Calculated properties

Task: estimate the r2SCAN meta-GGA result for ZrGa2 (P63/mmc).
Answer: unit cell volume 204.1 Å³ and number of atoms in the cell 12